Simulation summary

Formula, Space group, Functional, Remark, Result
Ba2BiMgO6, "Fm-3m, cubic", r2SCAN, -, mean atomic spin moment of oxygen including its induced spin density 0.17 Bohr magnetons
Na6CoCl8, "R-3m, rhombohedral", r²SCAN+U, -, mean atomic spin moment of cobalt including its induced spin density 3 Bohr magnetons
Sr2FeAs2O6, "C2/m, monoclinic", r²SCAN+U, -, mean atomic spin moment of iron including its induced spin density 4 Bohr magnetons
Zn2NiIrO6, P21/c, r2SCAN, -, mean atomic spin moment of nickel including its induced spin density 1.83 Bohr magnetons; mean atomic spin moment of iridium including its induced spin density 2.43 Bohr magnetons
BaMg2MnSe4, "Cmcm, orthorhombic", r2SCAN, -, mean atomic spin moment of manganese including its induced spin density 4.89 Bohr magnetons
MnVWO6, "P-1, triclinic", r²SCAN+U, -, mean atomic spin moment of vanadium including its induced spin density 1 Bohr magnetons
olivine LiNiPO4, -, r²SCAN+U, -, mean atomic spin moment of nickel including its induced spin density 2 Bohr magnetons
CoNbTe2, P21/c, r2SCAN, -, mean atomic spin moment of cobalt including its induced spin density 1.15 Bohr magnetons
SrRuF5, "C2/c, monoclinic", r2SCAN, -, mean atomic spin moment of ruthenium including its induced spin density 1 Bohr magnetons
Hf2MnGa2, "C2/m, monoclinic", r2SCAN, "With all its spins parallel, the crystal lies 73 meV per spin above this order in r2SCAN, which is far more than in the model. So its spins don't follow the model, and none of these values can be relied on", mean atomic spin moment of manganese including its induced spin density 3.38 Bohr magnetons
Cs2WOF5, "I4mm, tetragonal", r²SCAN+U, -, mean atomic spin moment of tungsten including its induced spin density 1 Bohr magnetons
monoclinic KGdW2O8, -, r2SCAN, -, mean atomic spin moment of gadolinium including its induced spin density 7 Bohr magnetons